Simulation summary

compound & symmetry & functional & result \\
\hline
AgBr4Se & C2/c, monoclinic & r²SCAN+rVV10 & mean Bader charge on silver atoms 0.57 e; mean Bader charge on selenium atoms 0.62 e; mean Bader charge on bromine atoms -0.30 e \\
Cl8CsLaZn2 & R-3, rhombohedral & r²SCAN+rVV10 & mean Bader charge on cesium atoms 0.89 e; mean Bader charge on lanthanum atoms 2.15 e; mean Bader charge on zinc atoms 1.17 e; mean Bader charge on chlorine atoms -0.67 e \\
BiMg4Ni & C2/c, monoclinic & r2SCAN meta-GGA & mean Bader charge on magnesium atoms 1.42 e; mean Bader charge on nickel atoms -3.29 e; mean Bader charge on bismuth atoms -2.37 e \\
monoclinic AlF6Li3 & - & r2SCAN meta-GGA & mean Bader charge on lithium atoms 0.92 e; mean Bader charge on aluminum atoms 2.64 e; mean Bader charge on fluorine atoms -0.90 e \\